Simulation summary

With SevenNet-l3i5 (machine-learned potential), we obtain for AgSeO3 [C2/m] (remark: doubtful: it includes the strain energy of another functional's geometry) a formation energy per atom of -0.48 eV atom⁻¹.
Calculations on HfNbRh$_6$ [P4/mmm] with r²SCAN yield a formation energy per atom of -0.69 eV atom⁻¹.